{"formula": "orthorhombic InGdO3", "case": "temperature: 300", "xc": "Boltzmann equation in r2SCAN", "mean width of the phonons, as a share of their frequency, at 300 K by the Boltzmann equation in r2SCAN [%]": 7.17, "share of the lattice thermal conductivity that is tunnelling between modes at 300 K by the Boltzmann equation in r2SCAN [%]": 30.80}
{"formula": "Ta8Na3N12", "sg": "C2/m", "xc": "DFT-r2SCAN", "volume [Å³/atom]": 11.4}
{"formula": "FeNi2Pt8", "sg": "C2/m", "xc": "DFT-r2SCAN", "states at Fermi level with spin-orbit coupling [per eV per atom]": 0.89, "cohesive energy with spin-orbit coupling [eV/atom]": 5.13}
{"formula": "Bi2BaNa4", "sg": "R-3m", "xc": "r2SCAN shifted to the HSE06 gap + spin-orbit coupling", "computed onset above band gap [eV]": 0.23, "onset of direct absorption at 10 per μm [eV]": 1.51, "direct absorption at 589 nm [per μm]": 38, "efficiency of an ideal solar cell 0.5 μm thick by direct absorption [%]": 0.6}
{"formula": "CrAgLi2F8", "sg": "Cmmm", "xc": "r2SCAN+U shifted to the HSE06 gap", "refractive index at 589 nm (along a)": 2.03, "refractive index at 589 nm (along b)": 1.59, "refractive index at 589 nm (along c)": 1.73}
{"formula": "ZnMgSi", "sg": "P-62m", "xc": "DFT-PBEsol", "density of states within about 0.2 eV of the Fermi level [states/eV per atom]": 0.278}
{"formula": "Be2VP2O8", "sg": "P-3", "xc": "r2SCAN+U", "magnetic moment [μB/atom]": 0.00}
{"formula": "L12 Tl3Yb", "xc": "DFT-r2SCAN", "field gradient Vzz (Yb) [×10²¹ V/m²]": 0.00, "field gradient Vzz (Tl) [×10²¹ V/m²]": 21.3, "field gradient's asymmetry (Tl)": 0.00}
{"formula": "Ti3Sc2Ge4", "sg": "Pnma", "case": "(120) face", "xc": "DFT-r2SCAN", "surface energy [J/m2]": 1.66}
{"formula": "Mg5SeS4", "sg": "I-4", "case": "temperature: 300", "xc": "Boltzmann equation in PET-MAD, on a structure that the potential relaxed and DFT didn't", "mean lattice thermal conductivity at 300 K by the Boltzmann equation in a learned potential [W/(m K)]": 16.47, "lattice thermal conductivity in its best direction at 300 K by the Boltzmann equation in a learned potential [W/(m K)]": 16.75, "lattice thermal conductivity in its worst direction at 300 K by the Boltzmann equation in a learned potential [W/(m K)]": 15.93, "ratio of the best direction's lattice thermal conductivity to the worst's at 300 K by the Boltzmann equation in a learned potential": 1.05, "mean lattice thermal conductivity with one isotope of each element at 300 K by the Boltzmann equation in a learned potential [W/(m K)]": 17.32, "mean width of the phonons, as a share of their frequency, at 300 K by the Boltzmann equation in a learned potential [%]": 0.62}
{"formula": "Pt4Sr3Sb4", "sg": "Immm", "xc": "r2SCAN+rVV10", "width of hyperbolic range [eV]": 0.00, "mean interband ε2 from 800 to 2500 nm": 28}
{"formula": "NaAuO2", "sg": "C2/m", "xc": "DFT-r2SCAN", "volume [Å³/atom]": 13.3}
{"formula": "C12H15N2O4Re", "sg": "P-1", "xc": "r2SCAN+rVV10", "electrons per atom (filled shells, N 2p)": 3.1, "band centre from the valence band top (filled shells, N 2p) [eV]": -5.67, "electrons per atom (filled shells, H 1s)": 0.7, "band centre from the valence band top (filled shells, H 1s) [eV]": -5.24, "electrons per atom (filled shells, Re 5d)": 3.9, "band centre from the valence band top (filled shells, Re 5d) [eV]": -4.76}
{"formula": "Ga6La", "sg": "P4/nbm", "xc": "DFT-r2SCAN", "bulk modulus [GPa]": 67}
{"formula": "CuNi4Sc5", "sg": "P4/mmm", "xc": "DFT-r2SCAN", "volume [Å³/atom]": 15.8}
{"formula": "La5Sb2Te", "sg": "P4/mmm", "case": "(001) surface", "xc": "RPBE", "remark": "on the La side of (001), next to La and Sb", "energy of N2's fragments side by side in RPBE [eV]": -2.40}
{"formula": "Mn2FeGa", "sg": "Imm2", "xc": "DFT-r2SCAN", "computed band gap [eV]": 0.00}
{"formula": "NpScAgSe4", "sg": "Imma", "xc": "r2SCAN+rVV10", "magnetic moment [μB/atom]": 0.00}
{"formula": "NpMn2Na3Se6", "sg": "C2/m", "xc": "DFT-r2SCAN", "cohesive energy [eV/atom]": 3.72, "density [g/cm³]": 5.27, "formation energy with spin-orbit coupling [eV/atom]": -1.278}
{"formula": "rhombohedral GaF3(11-20)/tetragonal GeO2(100)", "xc": "r2SCAN+rVV10", "work of separation [J/m²]": 1.83, "shortest distance across [Å]": 1.89, "interface dipole [eV]": 0.986}
{"formula": "La2AgInSe5", "sg": "Cmc21", "xc": "r2SCAN+rVV10", "formation energy [eV/atom]": -1.51}
{"formula": "Ga2Ag2SeS3", "sg": "C2", "xc": "DFT-HSE06", "electronic permittivity": 6.05, "refractive index": 2.46, "birefringence": 0.071, "reflectance below the gap": 0.178, "electronic polarisability [Å³ per formula unit]": 26.7}
{"formula": "PrSbO4", "sg": "P21/c", "xc": "DFT-r2SCAN", "mean Bader basin volume (Pr) [Å³]": 17.0, "mean Bader basin volume (Sb) [Å³]": 9.1, "mean Bader basin volume (O) [Å³]": 13.8}
{"formula": "RuCoF6", "sg": "R-3", "xc": "DFT-r2SCAN", "shear modulus [GPa]": 28, "Young's modulus [GPa]": 66}
{"formula": "FeB-type TiSi", "sg": "Pnma", "xc": "DFT (LDA)", "density of states within about 0.2 eV of the Fermi level [states/eV per atom]": 0.291}
{"formula": "Nb9Zr", "sg": "P4/mmm", "xc": "GFN1-xTB (tight binding)", "volume [Å³/atom]": 19.7}
{"formula": "Al2GaInO6", "sg": "R-3", "case": "-1% uniaxial strain along [0001]", "xc": "DFT-PBEsol", "remark": "without LO-TO splitting", "highest zone-center phonon [cm-1]": 691}
{"formula": "Ca3ZnSn2", "sg": "Pnma", "xc": "DFT-r2SCAN", "states at Fermi level with spin-orbit coupling [per eV per atom]": 0.40}
{"formula": "TbBO3", "sg": "C2/c", "xc": "DFT-r2SCAN", "remark": "4f moments left out", "magnetic moment [μB/atom]": 0.00}
{"formula": "Rb4OBr2", "sg": "I4/mmm", "xc": "r2SCAN + spin-orbit coupling", "remark": "The undoped crystal's own electrons and holes change the coefficient by 10 μV/K or more up to 10¹⁹ per cm³ at 900 K, and the second set's often at heavier doping and lower temperature too. Those values hang on the gap, and on giving electrons and holes the same relaxation time. r2SCAN usually makes a gap too narrow. HSE06 gives these bands a gap of 1.70 eV", "undoped conductivity over relaxation time (600 K) [×10¹⁸ per Ω m s]": 0.0014, "undoped conductivity over relaxation time (900 K) [×10¹⁸ per Ω m s]": 0.046}
{"formula": "CuHf2As4", "sg": "P-4m2", "xc": "DFT-r2SCAN", "bulk modulus [GPa]": 116}
{"formula": "Ga2ZnS4", "sg": "P-42m", "case": "H interstitial defect (H_i), in the growth that favours it most", "xc": "r2SCAN with HSE06 band edges", "formation energy with Fermi level at valence band top (charge +1) [eV]": -0.40, "formation energy with Fermi level at valence band top (charge -1) [eV]": 4.50}